Simulation summary

When PuTiBr6 (C2/m) is calculated with HSE06 hybrid DFT, the maximum absolute local magnetic moment on Pu (atomic-sphere integration) is 4.81 μB and the maximum absolute local magnetic moment on Ti (atomic-sphere integration) is 0.87 μB.
We ran r2SCAN+U on Mg2NiO3 (P-3m1) (at T = 300 K) and found that its κph ∥ a is 28 W/m·K, its lattice contribution to the b-axis thermal conductivity is 28 W/m·K and its lattice part of the thermal conductivity along c is 19 W/m·K.
When BaCu2Se2 (I4/mmm) is calculated with r2SCAN meta-GGA, the n(Ba 5p) per atom summed over filled states is 6.0, the occupied Ba 5p band center relative to the valence band maximum is -13.86 eV, the n(Cu 3d) per atom summed over filled states is 9.8, the occupied Cu 3d band center relative to the valence band maximum is -2.05 eV, the n(Se 4p) per atom summed over filled states is 5.2 and the occupied Se 4p band center relative to the valence band maximum is -3.61 eV.
When amorphous indium tungsten zinc oxide (W/(In+W+Zn) = 0.17, Zn/(In+W+Zn) = 0.15) is calculated with r2SCAN+rVV10 (remark: a learned potential made the glass), the mass density ρm is 6.865 g/cm³, the E is 99.4 GPa, the mean cationic coordination number ⟨CN⟩ is 5.49, the average distance between bonded atoms is 2.097 Å and the energy of formation from the elements is -1.88 eV/atom.
We ran r2SCAN+U on AlCrGeO6 (P42nm) and found that its d ln μ/d ln V of the magnetic moment μ is 2.95 and its bulk modulus under hydrostatic loading is 238 GPa.
When NiPd14Zn (Amm2) is calculated with r2SCAN meta-GGA, the E_form is -0.07 eV/atom.
When K2RuF5 (C2/m) is calculated with r2SCAN meta-GGA, the spacing between the uppermost valence band and the next one of like spin is 0.00 eV.
When Ba3AlHO4 (Pnma) is calculated with r2SCAN shifted to the HSE06 gap, the long-wavelength index of refraction is 1.88, the electronic contribution to the dielectric constant is 3.55, the 589 nm refractive index is 1.92, the long-wavelength birefringence is 0.020, the Δn(589 nm) is 0.021 and the Vd is 34.